Simulation summary

SevenNet-l3i5 (machine-learned potential) predicts that cubic KRbNaBiF6 [F-43m] has a volume of the unit cell (40 atoms) of 755.5 Å³.
DFT (PBEsol) gives tetragonal InAl4PSb4 [I-4] a volume of the conventional unit cell of 559.7 Å³ and a number of atoms in the cell of 20.
HSE06 hybrid DFT gives tetragonal ScNb2Mn3 intermetallic [P4/mmm] a cell volume V of 110.6 Å³ and a number of atoms in the cell of 6.
DFT (PBE) predicts that PtPdSi2 [Pmc21] has a volume of the conventional unit cell (Z = 2) of 121.7 Å³.
r2SCAN meta-GGA predicts that Ni5PdPt6 [Immm] has a conventional cell volume of 323.5 Å³ and a number of atoms in the cell of 24.
PET-MAD-S 1.6 (machine-learned potential) gives Rb2LuSbTe4 [P2/m] a unit cell volume (Z = 1) of 294.9 Å³ and a volume per atom of 36.87 Å³.
r2SCAN meta-GGA gives BaSr3Pt3Au2 [Cmcm] a unit cell volume of 983.2 Å³, a number of atoms in the cell of 36 and a volume per atom of 27.31 Å³.
PET-OMat-S+D3(BJ) (machine-learned potential) predicts that monoclinic gallium aluminum antimonide Ga2AlSb3 [Cm] has a unit-cell volume of 694.1 Å³ and a number of formula units Z of 4.
r2SCAN meta-GGA predicts that monoclinic Zr4Nb2C3Bi3 [C2/c] has a unit cell volume of 869.8 Å³ and a number of atoms in the cell of 48.
PET-OMat-S (machine-learned potential) predicts that rhombohedral yttrium manganese zirconium sulfide Y2MnZrS6 [R3] has a volume of the conventional unit cell (hexagonal axes, 30 atoms) of 688.8 Å³.
PET-OMat-S (machine-learned potential) gives SrCoAlO6 [P-31c] a cell volume V (Z = 2) of 230.8 Å³.
rev-vdW-DF2 predicts that orthorhombic platinum tin selenide PtSnSe [Pca21] has a cell volume V (12 atoms) of 261.2 Å³.
DFT (PBEsol) gives TiMo7 [Cmmm] a volume of the conventional unit cell (Z = 2) of 245.7 Å³.
PET-OMat-S (machine-learned potential) gives orthorhombic CoNiAsP [Pmm2] a unit cell volume of 105.0 Å³ and a number of atoms in the cell of 8.
DFT (PBEsol) gives TiIr2Ga [I4/mmm] a volume of the conventional unit cell of 113.0 Å³ and a number of atoms in the cell of 8.
r2SCAN+rVV10 predicts that Fr2CdSnPo4 [Fddd] has a unit cell volume of 2970 Å³ and a number of formula units Z of 8.
r2SCAN meta-GGA gives tetragonal Mg4Ta3Au5 intermetallic [P4/mmm] a unit-cell volume (12 atoms) of 212.3 Å³ and a volume per atom of 17.69 Å³.
DFT (PBEsol) gives CuGaSe2 [I41/amd] a cell volume (Z = 4) of 284.6 Å³.
PBE+D3(BJ) gives orthorhombic Cs2Ag2Br3Cl3 [Fmm2] a volume of the unit cell (40 atoms) of 1198 Å³.
DFT (PBEsol) gives hexagonal Cs4PCl [P-6m2] a unit cell volume of 233.0 Å³ and a number of formula units Z of 1.
HISS gives orthorhombic Pb2CdSSe2 [Imm2] a unit cell volume (Z = 2) of 312.2 Å³.
r2SCAN meta-GGA predicts that rhombohedral MgAg3Ga3 intermetallic [R-3m] has a cell volume V (hexagonal axes, Z = 6) of 795.3 Å³ and a volume per atom of 18.94 Å³.
r2SCAN meta-GGA predicts that Na2Au5Sn3 [P-4m2] has a cell volume of 231.3 Å³ and a number of formula units Z of 1.
DFT (PBE) predicts that trigonal B3P2Sb [P3m1] has a volume of the conventional unit cell (Z = 1) of 83.33 Å³.